Simulation summary

[r2SCAN+rVV10] CsCl-type EuSe: volume of the unit cell (Z = 1) = 50.92 Å³